Formula & Symmetry & Theory & Real part of the dielectric function at 633 nm & ε2 at 633 nm \\
\hline
ZrNi2Ga3 & P6/mmm & r²SCAN & 5.0 & 20 \\
Ge3 Ir4 Y2 Zr1 & P-4m2, tetragonal & r²SCAN & 8.4 & 14 \\